DFT results

With r²SCAN+rVV10, we obtain for orthorhombic Cl5 Na2 Sc1 (Cmcm, no. 63) an electron mass parallel to the a-axis of 1.6 mₑ, an electron effective mass along b of 9.2 mₑ and an electron m* (∥ c) of 25 mₑ.
With r²SCAN+rVV10, we obtain for TlPH2Se2 (C2/m) an electron effective mass along b of 0.36 mₑ, a me* at 17° from the (100) plane normal of 0.39 mₑ and an electron mass 17° off the c-axis of 0.59 mₑ.
Calculations on ScInGeBr6 (P312) with r²SCAN+rVV10 yield a me* in the ab plane of 10 mₑ and an electron m* (∥ c) of 3.0 mₑ.
Calculations on trigonal Cd1 O6 Sb1 Ta1 (P-31c, no. 163) with r²SCAN yield a me* in the ab plane of 0.37 mₑ and an electron m* (∥ c) of 1.1 mₑ.
Calculations on K2Zr(IO3)6 (R-3) with r²SCAN yield a me* in the ab plane of 2.5 mₑ and an electron m* (∥ c) of 2.4 mₑ.
With r²SCAN+rVV10, we obtain for orthorhombic C2H8N2O3 (Pna2_1, no. 33) an electron m* (∥ c) of 10 mₑ and an electron mass parallel to the a-axis of 26 mₑ.
Calculations on rhombohedral Li4 Se8 Sm3 Y1 (R-3m, no. 166) with r²SCAN yield a me* in the ab plane of 0.47 mₑ and an electron m* (∥ c) of 0.58 mₑ.
Calculations on monoclinic Ba1 F5 Y1 (P2_1/m, no. 11) with r²SCAN yield an electron effective mass along b of 0.67 mₑ, an electron mass 3° off the c-axis of 0.69 mₑ and a me* at 3° from the (100) plane normal of 0.70 mₑ.
Calculations on Ca3EuZr4O12 (Pm) with r²SCAN yield an effective mass mn* for electrons 7° away from [10−1] of 0.81 mₑ, an electron effective mass along b of 0.83 mₑ and an effective mass mn* for electrons 9° away from [101] of 1.7 mₑ.
With r²SCAN, we obtain for triclinic Ba8 Ca3 O24 Sr1 W4 (P-1, no. 2) an effective mass mn* for electrons 18° away from [01−1] of 0.70 mₑ, a me* at 28° from the (100) plane normal of 1.1 mₑ and an effective mass mn* for electrons 17° away from [111] of 1.1 mₑ.
With r²SCAN, we obtain for orthorhombic Cu2 La2 O5 (Pbam, no. 55) an electron mass parallel to the a-axis of 1.1 mₑ, an electron m* (∥ c) of 1.8 mₑ and an electron effective mass along b of 3.1 mₑ.
With r²SCAN, we obtain for trigonal Bi1 K1 Mo2 O8 (P-3m1, no. 164) a me* in the ab plane of 1.6 mₑ and an electron m* (∥ c) of 2.1 mₑ.